Cs₂PtCl₂Br₂ in #25 (biaxially strained by -2% in the (001) plane) was studied in HISS, where its lowest optical phonon frequency at Γ (imaginary shown as negative) equals 49.50 cm⁻¹.